Calculated properties

La2NbO8Ta (C2) by MACE-MPA-0 (machine-learned potential) → volume of the conventional unit cell 340.9 Å³, number of atoms in the cell 24
HgPb4SeTe4 (I4mm) by HSE06 → unit cell volume 656.2 Å³, number of atoms in the cell 20
B2 RhSc by r²SCAN → volume of the unit cell (2 atoms) 33.08 Å³
GdH3O3 (P63/m) by r2SCAN+rVV10 → conventional cell volume (Z = 2) 123.5 Å³
AlIrTiZn (F-43m) by r²SCAN → unit-cell volume 229.2 Å³, number of formula units Z 4
CdIr3 (Imm2) by MACE-MPA-0 (machine-learned potential) → unit-cell volume 124.2 Å³, number of formula units Z 2
AgCdKS2 (P2/c) by PET-MAD-S 1.6+D3(BJ) (machine-learned potential) → cell volume V 255.1 Å³, number of formula units Z 2, volume per atom 25.51 Å³
O3RbTc (Pm-3m) by r2SCAN+rVV10 → volume of the unit cell 60.50 Å³, number of atoms in the cell 5, volume per atom 12.10 Å³
zinc-blende HgSe by r²SCAN → unit cell volume 236.4 Å³, number of formula units Z 4, volume per atom 29.55 Å³
C (Fd-3m) by r2SCAN+rVV10 → unit cell volume 45.15 Å³, number of atoms in the cell 8, volume per atom 5.644 Å³
InIr2Ti (I4/mmm) by r²SCAN → cell volume V (8 atoms) 125.4 Å³, volume per atom 15.68 Å³
NaZrSb (P4/nmm) by r²SCAN → unit-cell volume (Z = 2) 165.8 Å³